First-principles data

[r2SCAN+rVV10 and r2SCAN] rhombohedral aluminum monotelluride (AlTe) (R3m) (remark: signs depend on the cell's orientation): piezoelectric modulus e15 = 0.02 C/m2, piezoelectric modulus e22 = -0.10 C/m2, piezoelectric modulus e31 = 0.00 C/m2, piezoelectric modulus e33 = 0.02 C/m2
[r²SCAN] monoclinic Ca2LaTaO6 (Pc) (remark: signs depend on the cell's orientation): piezoelectric modulus e31 = -0.33 C/m2, piezoelectric modulus e32 = 0.47 C/m2, piezoelectric modulus e33 = -0.12 C/m2, piezoelectric modulus e35 = 0.46 C/m2
[r2SCAN+U and HSE06] tetragonal FeTaMoO6 (P4_2nm) (remark: signs depend on the cell's orientation): piezoelectric modulus e15 = 0.91 C/m2, piezoelectric modulus e31 = -0.51 C/m2, piezoelectric modulus e33 = 0.58 C/m2
[r²SCAN] In(NO3)3 (Cc) (remark: signs depend on the cell's orientation): piezoelectric modulus e11 = 0.25 C/m2, piezoelectric modulus e12 = -0.06 C/m2, piezoelectric modulus e13 = 0.19 C/m2, piezoelectric modulus e15 = 0.26 C/m2, piezoelectric modulus e24 = 0.15 C/m2, piezoelectric modulus e26 = -0.06 C/m2
[r²SCAN] cubic TaPtAl (F-43m) (remark: signs depend on the cell's orientation): piezoelectric modulus e14 = 0.35 C/m2
[r²SCAN] TiRhSn (Cm) (remark: signs depend on the cell's orientation): piezoelectric modulus e31 = 0.44 C/m2, piezoelectric modulus e32 = 0.80 C/m2, piezoelectric modulus e33 = -0.31 C/m2, piezoelectric modulus e35 = -0.17 C/m2
[r2SCAN+U and HSE06] rhombohedral Y2MnSnO6 (R3) (remark: signs depend on the cell's orientation): piezoelectric modulus e11 = -0.04 C/m2, piezoelectric modulus e14 = 0.12 C/m2, piezoelectric modulus e15 = 0.26 C/m2, piezoelectric modulus e22 = 0.01 C/m2, piezoelectric modulus e31 = 0.69 C/m2, piezoelectric modulus e33 = 1.57 C/m2
[r²SCAN] rhombohedral BiAlO3 (R3m) (remark: signs depend on the cell's orientation): piezoelectric modulus e15 = 4.39 C/m2, piezoelectric modulus e22 = -0.72 C/m2, piezoelectric modulus e31 = 2.32 C/m2, piezoelectric modulus e33 = 2.55 C/m2
[r2SCAN and HSE06] GdY7O12 (I212121) (remark: signs depend on the cell's orientation): piezoelectric modulus e14 = 0.00 C/m2, piezoelectric modulus e25 = 0.00 C/m2, piezoelectric modulus e36 = 0.01 C/m2
[r²SCAN] rhombohedral neodymium gallium borate (NdGa3(BO3)4) (R32) (remark: signs depend on the cell's orientation): piezoelectric modulus e11 = 0.99 C/m2, piezoelectric modulus e14 = -0.34 C/m2
[r2SCAN+rVV10 and r2SCAN] orthorhombic ordered Mg0.5Cd0.5Te (Pmc2_1) (remark: signs depend on the cell's orientation): piezoelectric modulus e15 = 0.10 C/m2, piezoelectric modulus e24 = 0.10 C/m2, piezoelectric modulus e31 = 0.12 C/m2, piezoelectric modulus e32 = 0.11 C/m2, piezoelectric modulus e33 = -0.17 C/m2
[r²SCAN] C40 molybdenum disilicide (remark: signs depend on the cell's orientation): piezoelectric modulus e14 = -0.59 C/m2
[r2SCAN+rVV10 and r2SCAN] orthorhombic AgGaTeSe (I2_12_12_1) (remark: signs depend on the cell's orientation): piezoelectric modulus e14 = 0.19 C/m2, piezoelectric modulus e25 = 0.30 C/m2, piezoelectric modulus e36 = -0.01 C/m2
[r2SCAN and HSE06] orthorhombic Eu3GaO6 (Cmc2_1) (remark: signs depend on the cell's orientation): piezoelectric modulus e15 = 0.05 C/m2, piezoelectric modulus e24 = 0.17 C/m2, piezoelectric modulus e31 = -0.19 C/m2, piezoelectric modulus e32 = -0.25 C/m2, piezoelectric modulus e33 = 0.05 C/m2
[r²SCAN] triclinic Ag2AlSbS4 (P1) (remark: signs depend on the cell's orientation): piezoelectric modulus e11 = -0.46 C/m2, piezoelectric modulus e12 = -0.26 C/m2, piezoelectric modulus e13 = -0.31 C/m2, piezoelectric modulus e14 = 0.18 C/m2, piezoelectric modulus e15 = 0.01 C/m2, piezoelectric modulus e16 = -0.16 C/m2
[r²SCAN] triclinic Ti3TeO8 (P1) (remark: signs depend on the cell's orientation): piezoelectric modulus e11 = -0.27 C/m2, piezoelectric modulus e12 = -0.11 C/m2, piezoelectric modulus e13 = -0.17 C/m2, piezoelectric modulus e14 = -0.15 C/m2, piezoelectric modulus e15 = 0.05 C/m2, piezoelectric modulus e16 = 0.09 C/m2